Computed values

| formula | symmetry | theory | result |
|---|---|---|---|
| Na2CeCuCl8 | P-1 | r2SCAN+rVV10 | net magnetic moment 0.00 μB per formula unit |
| AgBI4 | I222 | r2SCAN+rVV10 | M_tot 0.00 μB per formula unit |
| Rb2(IO3)(NO3) | Cm | r²SCAN | net moment 0.00 μB/formula unit |
| CoRh2In | Fm-3m | MS-PBEl | total magnetic moment 2.37 μB/formula unit |